{"compound": "Y3Rh2Si3", "space_group": "Cmcm", "method": "r2SCAN meta-GGA", "adhesion energy per unit area on MgO(001) from r2SCAN DFT [J m-2]": 0.45, "MgO(001) interface energy σ_int from r2SCAN DFT [J m-2]": 1.76, "r2SCAN ratio of work of adhesion on MgO(001) to work of cohesion": 0.20}